{"compound": "CsNaAgI₃", "space_group": "P2₁/m", "method": "r²SCAN+rVV10", "Vzz(Cs) [×10²¹ V/m²]": -3.42, "EFG asymmetry (Cs)": 0.17, "Cs quadrupolar coupling magnitude [MHz]": 0.284, "highest pure quadrupole resonance frequency of cesium [MHz]": 0.061, "Vzz(Na) [×10²¹ V/m²]": 0.14, "EFG asymmetry (Na)": 0.65}
{"compound": "Ba₂Cu", "space_group": "I4/mmm", "method": "r²SCAN+rVV10", "Vzz(Ba) [×10²¹ V/m²]": -1.11, "EFG asymmetry (Ba)": 0.00, "Ba quadrupolar coupling magnitude [MHz]": 6.32, "highest pure quadrupole resonance frequency of barium [MHz]": 3.16, "Vzz(Cu) [×10²¹ V/m²]": 0.99, "EFG asymmetry (Cu)": 0.00}
{"compound": "Ba₂In₂Al", "space_group": "C2/m", "method": "r²SCAN", "Vzz(Al) [×10²¹ V/m²]": 0.68, "EFG asymmetry (Al)": 0.76, "Al quadrupolar coupling magnitude [MHz]": 2.41, "highest pure quadrupole resonance frequency of aluminum [MHz]": 0.662}
{"compound": "Ti₃PO₂", "space_group": "P-3m1", "method": "r²SCAN", "Vzz(P) [×10²¹ V/m²]": -0.92, "EFG asymmetry (P)": 0.04, "Vzz(O) [×10²¹ V/m²]": -1.15, "EFG asymmetry (O)": 0.19, "O quadrupolar coupling magnitude [MHz]": 0.714, "highest pure quadrupole resonance frequency of oxygen [MHz]": 0.213}
{"compound": "Zr3Co2AuAl3", "space_group": "P-62m", "method": "r²SCAN", "Vzz(Zr) [×10²¹ V/m²]": 5.63, "EFG asymmetry (Zr)": 0.42, "Zr quadrupolar coupling magnitude [MHz]": 24.0, "highest pure quadrupole resonance frequency of zirconium [MHz]": 6.97, "Vzz(Co) [×10²¹ V/m²]": 8.26, "EFG asymmetry (Co)": 0.00}
{"compound": "Ag₃Sc₃ZrS₈", "space_group": "R-3m", "method": "r²SCAN", "Vzz(Zr) [×10²¹ V/m²]": 1.38, "EFG asymmetry (Zr)": 0.00, "Zr quadrupolar coupling magnitude [MHz]": 5.88, "highest pure quadrupole resonance frequency of zirconium [MHz]": 1.76}
{"compound": "ErMgPd", "space_group": "P-62m", "method": "r²SCAN", "Vzz(Mg) [×10²¹ V/m²]": 0.49, "EFG asymmetry (Mg)": 0.46, "Mg quadrupolar coupling magnitude [MHz]": 2.36, "highest pure quadrupole resonance frequency of magnesium [MHz]": 0.681}
{"compound": "Mg₅Zn₂In", "space_group": "I4/mcm", "method": "r²SCAN", "Vzz(Zn) [×10²¹ V/m²]": -2.40, "EFG asymmetry (Zn)": 0.46, "Zn quadrupolar coupling magnitude [MHz]": 7.09, "highest pure quadrupole resonance frequency of zinc [MHz]": 2.05, "Vzz(In) [×10²¹ V/m²]": 7.75, "EFG asymmetry (In)": 0.00}